| Formula | Space group | System | measured | Method | Work function φ [eV] |
|---|---|---|---|---|---|
| (0001)-oriented La3NiIr2Zn3 surface | P-62m | Ir2Zn3 termination above La3Ni | - | DFT-r2SCAN | 4.30 |
| (211)-oriented Ta2MoIr surface | P42/mmc | - | - | DFT-r2SCAN | 4.27 |
| (100)-oriented Mg3ZnIn2 surface | P4/mmm | half a layer of ZnIn2 termination above 3 Mg | - | DFT-r2SCAN | 3.97 |
| (321)-oriented manganese metal surface | Im-3m | - | Mn (I-43m): work function = 3.83 eV (average of many determinations) | DFT-r2SCAN | 4.09 |
| CoNi5 | P4/mmm | (100) surface, ending in Ni (out of 3 Ni) over CoNi2 | - | DFT-r2SCAN | 4.43 |
| (111)-oriented Ca4Rh3 surface | C2/c | - | - | DFT-r2SCAN | 2.81 |
| K2Hf4Ta2N9 | C2/m | (001) surface | - | r2SCAN+rVV10 | 2.31 |
| (001)-oriented Ti3SiN surface | Cmcm | Ti termination above N | - | DFT-r2SCAN | 3.56 |
| In2Cu2Sn | C2/c | (001) surface, 5.7 Å film | - | HSEsol | 4.41 |
| (11-20)-oriented ScPt4Al3 surface | R-3m | 6.4 Å thick film | - | HSE12s | 4.51 |
| (100)-oriented La3TlC surface | Pm-3m | La2C termination above LaTl | - | DFT-r2SCAN | 2.80 |
| Ho3Ru2Ge3 | Cmcm | (001) surface, ending in HoGe over Ho | - | DFT-r2SCAN | 3.42 |
| (100)-oriented Sr2Zn4Ga3Sn surface | P-4m2 | SrZn2GaSn termination above SrZn2Ga2 | - | DFT-r2SCAN | 3.81 |
| (301)-oriented FeCo8 surface | I4/mmm | - | - | DFT-r2SCAN | 5.07 |
| (11-20)-oriented TaNb2C2 surface | R-3m | 7.8 Å thick film | - | DFT-PBEsol | 3.57 |
| LuCu2Si2 | I4/mmm | (001) surface, ending in Si over Lu | - | DFT-r2SCAN | 5.04 |